RuCuZn4 [Cmmm], 99Ru Mössbauer spectrum; r2SCAN; chemical isomer shift of Ru relative to ruthenium metal: -0.33 mm/s; Ru Mössbauer quadrupole coupling constant e²qQ: 0.57 mm/s; electric field gradient (EFG) V_zz at ruthenium nuclei: 7.42 ×10²¹ V/m²; η_Q(Ru): 0.36